Computed values

Task: estimate the r2SCAN result for NdIrP (I4₁md).
Answer: unscreened free-carrier plasma energy ħω_p 3.46 eV, smallest eigenvalue of the unscreened plasma frequency tensor 3.15 eV, lowest plasmon energy 16.21 eV, total solar absorptance of an opaque surface 49 %, visible light transmittance of a 10 nm film 27 % and width of the hyperbolic region 0.00 eV

Task: estimate the r2SCAN result for NaLiSnF₆ (P3̄1c).
Answer: EFG tensor eigenvalue Vzz for Na -0.066 ×10²¹ V/m², EFG asymmetry parameter η at the Na site 0.00, modulus of the sodium nuclear quadrupole coupling e²Qq/h 0.166 MHz, max. NQR freq. (Na) 0.083 MHz, EFG tensor eigenvalue Vzz for Li -0.042 ×10²¹ V/m² and EFG asymmetry parameter η at the Li site 0.00

Q: What does r2SCAN give for Ca₂AgAu₃ (Cm)?
A: The real part of the relative permittivity at 633 nm is -2.5 and the imaginary part of the dielectric function at 633 nm is 15.

Task: estimate the r2SCAN result for SrNiIrGe2 (I-4m2).
Answer: mean Bader basin volume V_Bader of Sr 17.7 Å³, mean Bader basin volume V_Bader of Ni 14.2 Å³, mean Bader basin volume V_Bader of Ir 22.8 Å³ and mean Bader basin volume V_Bader of Ge 19.1 Å³